{"compound": "PtMoNb₂", "space_group": "P4/mmm", "method": "GGA-PBEsol", "unit cell volume (4 atoms) [Å³]": 65.44, "volume per atom [Å³]": 16.36}
{"compound": "GaAu₃Ba₂", "space_group": "Pmm2", "method": "PET-MAD-S 1.6 (machine-learned potential)", "unit-cell volume (Z = 1) [Å³]": 169.9}
{"compound": "Ag₃K₃As₂", "space_group": "R3̄m", "method": "r2SCAN meta-GGA", "unit cell volume (hexagonal axes, Z = 3) [Å³]": 662.8}
{"compound": "CaPt4Si2", "space_group": "P42/mnm", "method": "r2SCAN meta-GGA", "unit cell volume (14 atoms) [Å³]": 229.3}
{"compound": "Ba5BiAs2", "space_group": "I4/mcm", "method": "r2SCAN+rVV10", "cell volume (Z = 4) [Å³]": 1265, "volume per atom [Å³]": 39.52}
{"compound": "bcc Co", "method": "EAM (force field)", "unit-cell volume [Å³]": 22.22, "number of atoms in the cell": 2, "volume per atom [Å³]": 11.11}
{"compound": "CdSb₂S₄", "space_group": "C2/m", "method": "r2SCAN+rVV10", "volume of the conventional unit cell (28 atoms) [Å³]": 688.0, "volume per atom [Å³]": 24.57}
{"compound": "InCsS₂", "space_group": "I4̄m2", "method": "r2SCAN meta-GGA", "cell volume V [Å³]": 237.1, "number of formula units Z": 2}
{"compound": "HoRbS₂", "space_group": "R3̄m", "method": "r2SCAN meta-GGA", "remark": "not the ground state", "cell volume (hexagonal axes, Z = 3) [Å³]": 325.7}
{"compound": "Ge₂STe", "space_group": "Pmn2₁", "method": "r2SCAN+rVV10", "cell volume V [Å³]": 199.0, "number of formula units Z": 2, "volume per atom [Å³]": 24.87}
{"compound": "AuPt", "space_group": "Pm3̄m", "method": "MACE-MPA-0 (machine-learned potential)", "conventional cell volume [Å³]": 33.91, "number of atoms in the cell": 2}
{"compound": "U₂Tm₃O₁₀", "space_group": "C2/m", "method": "r2SCAN+U", "volume of the conventional unit cell [Å³]": 364.8, "number of formula units Z": 2, "volume per atom [Å³]": 12.16}